Simulation summary

At the r2SCAN+D3 level, monoclinic double perovskite NbInSr2O6 shows a volume of the conventional unit cell of 266.2 Å³ and a number of atoms in the cell of 20.
According to DFT-PBEsol, ZrIrCu [Cmcm] has a volume of the conventional unit cell of 192.3 Å³ and a number of formula units Z of 4.
According to PET-OMat-S (machine-learned potential), orthorhombic Hg6S5Se [#21] has a volume of the conventional unit cell (24 atoms) of 662.5 Å³.
At the DFT-r2SCAN level, KCaLaWO6 [F-43m] shows a volume of the conventional unit cell of 559.2 Å³ and a number of formula units Z of 4.
At the r2SCAN+rVV10 level, trigonal MgSb2Te2 [#164] shows a volume of the conventional unit cell of 446.7 Å³ and a number of atoms in the cell of 15.
At the PBE+D3(BJ) level, hexagonal InB2Sb3 [#187] shows a volume of the conventional unit cell of 272.1 Å³ and a number of atoms in the cell of 12.
According to WC, tetragonal Mg2Na2CS [#99] has a volume of the conventional unit cell of 110.1 Å³ and a number of atoms in the cell of 6.
At the rVV10 level, triclinic C10H8FNO2S [#2] shows a volume of the conventional unit cell (Z = 2) of 469.7 Å³ and a volume per atom of 10.21 Å³.
According to DFT-r2SCAN, orthorhombic Pd2SrSi [#63] has a volume of the conventional unit cell (16 atoms) of 325.0 Å³ and a volume per atom of 20.31 Å³.
According to r2SCAN+rVV10, hexagonal Sc6As2S [#189] has a volume of the conventional unit cell (9 atoms) of 170.4 Å³.
According to DFT-r2SCAN, Fe4Rh5Cu [P4/mmm] has a volume of the conventional unit cell of 132.8 Å³ and a number of formula units Z of 1.
At the DFT-r2SCAN level, cubic IrMgSr2O6 [#225] shows a volume of the conventional unit cell (Z = 4) of 491.2 Å³.
At the DFT-r2SCAN level, tetragonal BiInCs2 [#110] shows a volume of the conventional unit cell of 3112 Å³ and a number of atoms in the cell of 64.
According to DFT-r2SCAN, cubic Mn4ZnAgSe8 [#216] has a volume of the conventional unit cell (Z = 4) of 1228 Å³.
According to r2SCAN+rVV10, Bi2PoTe2 [P21/m] has a volume of the conventional unit cell of 356.1 Å³ and a number of formula units Z of 2.
At the DFT-r2SCAN level, tetragonal Zn2Pt3Fe [#123] shows a volume of the conventional unit cell of 85.20 Å³ and a number of formula units Z of 1.